DFT results

With MS-PBEl, we obtain for CdGaBiTe (space group R3m) a formation energy of -0.19 eV per atom. Calculations on CuMn5(PO4)6 (space group P1) with r2SCAN+U yield a formation energy of -2.17 eV per atom. Calculations on YCu4Ga8 (space group I4/mmm) with r²SCAN yield a formation energy of -0.22 eV per atom. Calculations on InN (space group P42/mnm) with PET-OMat-S (machine-learned potential) yield a formation energy of 0.07 eV per atom. Experiment gives InN (wurtzite, P63mc) a formation enthalpy of -19.3 kJ/mol, or -0.1 eV/atom. Calculations on WIr4Al3 (space group P4/mmm) with HSE yield a formation energy of -0.93 eV per atom. With r²SCAN, we obtain for Sr5Ca4 (space group I4/mmm) a formation energy of 0.02 eV per atom. With r2SCAN+rVV10, we obtain for Cs2AuBr (space group P4/mmm) a formation energy of -1.18 eV per atom. With GGA-PBEsol, we obtain for Y6As2Sb3Bi (space group C2/m) a formation energy of -1.26 eV per atom. Calculations on La6Ag3N2 (space group I4/mmm) with r²SCAN yield a formation energy of -0.64 eV per atom. Calculations on CoRhZrTe6 (space group P3m1) with r2SCAN+rVV10 yield a formation energy of -0.53 eV per atom. Calculations on CsSc(SeO4)2 (space group P-3) with r2SCAN+rVV10 yield a formation energy of -1.70 eV per atom. With DFT-LDA, we obtain for Ca2CdSeO6 (space group R-3) (remark: doubtful: it includes the strain energy of another functional's geometry) a formation energy of -2.13 eV per atom. With r2SCANh, we obtain for Li2AgSb (space group Cmcm) a formation energy of -0.49 eV per atom. With r2SCAN+U, we obtain for Sr2TaVO6 (space group I4/m) a formation energy of -3.25 eV per atom. With r²SCAN, we obtain for TiTa2Ru (space group I4/mmm) a formation energy of -0.37 eV per atom. Calculations on Pd3Zn2O8 (space group C2/m) with MACE-MPA-0 (machine-learned potential) yield a formation energy of -0.81 eV per atom.